First-principles data

Q: What does EAM (force field) give for Heusler ZrPd2Al (No. 225)?
A: The volume of the conventional unit cell (Z = 4) is 286.4 Å³ and the volume per atom is 17.90 Å³.